First-principles data

At the r²SCAN+rVV10 level, the Al5Mn (10-10) surface (space group P-62m) (12.1 Å thick) shows a surface energy per unit area of 1.6 J/m^2. At the r²SCAN+rVV10 level, the Ni2Ru2Mo (110) surface (space group I4mm) (5.5 Å thick) shows a surface energy per unit area of 3.1 J/m^2.